When CdPd<sub>2</sub>Ba (space group Pmmn, no. 59) is calculated with SevenNet-l3i5 (machine-learned potential), the cell volume V is 210.2 Å³ and the number of atoms in the cell is 8. When InBiSe<sub>2</sub> (space group R-3m, no. 166) is calculated with r2SCAN+rVV10, the unit cell volume (hexagonal axes, 12 atoms) is 336.6 Å³. When Ba3GeTe4 (space group P4/mmm) is calculated with MACE-MPA-0 (machine-learned potential), the cell volume V is 324.2 Å³, the number of formula units Z is 1 and the volume per atom is 40.52 Å³. We ran r²SCAN on Zn<sub>2</sub>Ca<sub>2</sub>Ba (space group Cmmm, no. 65) and found that its volume of the unit cell is 335.2 Å³ and its number of formula units Z is 2. When BiSbSeTe2 (space group C2/m) is calculated with PBE+D3, the cell volume is 644.8 Å³, the number of atoms in the cell is 20 and the volume per atom is 32.24 Å³. We ran WC on wurtzite CdSe (space group P63mc) and found that its cell volume V (4 atoms) is 112.2 Å³. When Cd<sub>3</sub>ZnO<sub>2</sub>S<sub>2</sub> (space group C2, no. 5) is calculated with r²SCAN, the conventional cell volume is 301.2 Å³ and the number of atoms in the cell is 16. When SnPd<sub>4</sub>N<sub>4</sub> (space group P-43m, no. 215) is calculated with PET-OMat-S (machine-learned potential), the volume of the conventional unit cell (9 atoms) is 131.7 Å³. When Al<sub>2</sub>GaScO<sub>6</sub> (space group R3, no. 146) is calculated with GGA-PBE, the cell volume V (hexagonal axes, 30 atoms) is 296.1 Å³. We ran HSE on Ni<sub>8</sub>Si (space group I4/mmm, no. 139) (remark: doubtful) and found that its unit cell volume (18 atoms) is 195.9 Å³. When AgNa<sub>2</sub>TlO<sub>2</sub> (space group I4/mmm, no. 139) is calculated with GGA-PBEsol, the cell volume V (12 atoms) is 200.0 Å³. We ran r2SCAN+rVV10 on AuLuTe2 (space group Pna2_1) and found that its unit cell volume (16 atoms) is 457.1 Å³. We ran rigid-ion Morse (force field) on SnNi<sub>2</sub>O<sub>4</sub> (space group Fd-3m, no. 227) and found that its conventional cell volume is 634.6 Å³ and its number of atoms in the cell is 56. When Ga<sub>3</sub>Sc<sub>2</sub> (space group Immm, no. 71) is calculated with PET-MAD-S 1.6 (machine-learned potential), the cell volume (Z = 2) is 186.5 Å³. We ran BLYP on Al<sub>3</sub>InAs<sub>4</sub> (space group P-43m, no. 215) and found that its unit cell volume is 208.1 Å³ and its number of formula units Z is 1. When YLa<sub>3</sub>O<sub>8</sub> (space group Cm, no. 8) is calculated with MACE-MPA-0 (machine-learned potential), the unit cell volume is 361.3 Å³ and the number of formula units Z is 2. We ran OFR2 on AgRuAu2 (space group I-4m2) and found that its unit cell volume (8 atoms) is 129.9 Å³. We ran r2SCAN+SOC on Zn<sub>3</sub>RuPt<sub>2</sub>Zr<sub>3</sub> (space group P-62m, no. 189) and found that its conventional cell volume is 153.6 Å³ and its number of atoms in the cell is 9. We ran r2SCAN+rVV10 on Cs<sub>3</sub>SbS<sub>3</sub> (space group P2<sub>1</sub>3, no. 198) and found that its conventional cell volume (28 atoms) is 1066 Å³. We ran r2SCAN+D4 on cubic Laves phase Zn<sub>2</sub>Zr and found that its unit cell volume is 394.6 Å³, its number of atoms in the cell is 24 and its volume per atom is 16.44 Å³. We ran r²SCAN on AgAlS2 (space group R-3m) and found that its unit cell volume (hexagonal axes) is 235.9 Å³ and its number of formula units Z is 3. We ran GGA-PBE on Zn<sub>2</sub>CdPr<sub>2</sub> (space group Immm, no. 71) and found that its unit cell volume (10 atoms) is 250.6 Å³. When SiGeO<sub>4</sub> (space group P1, no. 1) is calculated with GGA-PBEsol, the unit cell volume is 186.9 Å³ and the number of formula units Z is 2. When CoVP (space group F-43m, no. 216) is calculated with r²SCAN, the unit-cell volume (12 atoms) is 152.2 Å³ and the volume per atom is 12.68 Å³.